Simulation summary

Zn5Te3Se2 (#139) was studied in r2SCAN+rVV10, where its formation energy per atom equals -0.4 eV/atom.
Ta8CN7 (#225) was studied in DFT (r2SCAN), where its middle principal plasma frequency normalised by the highest equals 1, its α_sol (flat surface) equals 12 %, its daylight transmittance at a film thickness of 10 nm equals 25 %, its localized surface plasmon resonance quality factor −ε_1/ε_2 at 633 nm equals 2.67, its reflectivity R(λ = 633 nm) equals 88 % and its polarization-dependent reflectance difference (633 nm) equals 0 points.
ZrLiNaF6 (#149) was studied in DFT-PBEsol, where its lowest optical-branch frequency at the BZ center (negative for an imaginary mode) equals 100.1 cm^-1, its ε_∞ (isotropic average) equals 2.109, its static refractive index n(0) averaged over directions equals 1.452 and its extraordinary minus ordinary refractive index equals -0.046.
Within HSE06+SOC, the interface of AlAs with GaAs, (001) orientation, at the in-plane lattice constant of In0.125Al0.875As is found to have a conduction-band offset (GaAs minus AlAs) of -0.174 eV, a valence-band offset (AlAs minus GaAs) of -0.601 eV, a calculated E_g(AlAs) of 1.91 eV and a calculated E_g(GaAs) of 1.14 eV. Experiment gives the interface of AlAs with GaAs a valence band offset of 0.53 eV (GaAs's edge is the higher, difference of averaged experimental offsets). Experiment gives the interface of GaAs with AlAs a conduction band offset of 0.29 eV (AlAs's edge is the higher, 300 K).
Within DFT (r2SCAN), Mo4Hf (#12) is found to have a spectral width of the indefinite-permittivity range of 0.00 eV and an average interband contribution to Im(ε) in the 800–2500 nm range of 52.
RhV3 (#71) was studied in DFT (r2SCAN), where its total magnetic moment per atom equals 0.0 Bohr magnetons per atom.
Within DFT (r2SCAN), Pt2ZnAl (I4/mmm) is found to have a ρλ along the worst axis of 16.8 ×10⁻¹⁶ Ω m².
Within DFT (r2SCAN), Co4Nb3B7 (#63) is found to have a Nb 4d projected DOS at the Fermi level (states/eV per Nb atom) of 0.45, a Co 3d projected DOS at the Fermi level (states/eV per Co atom) of 0.75 and a B 2p projected DOS at the Fermi level (states/eV per B atom) of 0.091.
Cu3SbSe3 (Pnma) was studied in HSEsol, where its calculated smallest valence-to-conduction band separation at the same k-point equals 1.62 eV.
Within DFT (LDA), TeI4 (#141) (remark: doubtful) is found to have a directional harmonic mean hole mass ⟨1/m_h*⟩⁻¹ of 1.866 mₑ.
Within DFT-PBEsol, Co2Pt2PdNi (P4mm) (+0.75% biaxial strain in the (001) plane) is found to have a mean atomic volume of 13 Å³/atom.
Pt5Ta (#12) was studied in DFT (r2SCAN), where its mean atomic volume equals 16 Å³/atom.